Computed values

formula; space group; system; theory; remark; result
tetragonal lanthanum oxyfluoride; -; sulfur atom occupying a fluorine lattice site (S_F); r²SCAN with HSE06 band edges; -; "triple donor level (3+/2+) below Ec 6.30 eV; double donor level (2+/+) above Ev 1.08 eV; double donor level (2+/+) below Ec 5.29 eV; transition level (+/-) above Ev 1.96 eV; transition level (+/-) below Ec 4.41 eV"
ordered CdTe₀.₇₅Se₀.₂₅; Pmm2; cadmium monovacancy (V_Cd), 1a (0, 0, 0); DFT-HSE06; further charges may be stable; "transition level (2+/0) below Ec 1.15 eV; transition level (0/2-) above Ev 0.64 eV; transition level (0/2-) below Ec 0.76 eV"
Sr₃B₆O₁₁F₂; P2₁; sulfur atom occupying a fluorine lattice site (S_F), 2a (0.37, 0.92, 0.39); r²SCAN with HSE06 band edges; -; "triple donor level (3+/2+) below Ec 6.68 eV; double donor level (2+/+) above Ev 0.91 eV; double donor level (2+/+) below Ec 6.33 eV; donor level (+/0) above Ev 2.33 eV; donor level (+/0) below Ec 4.91 eV"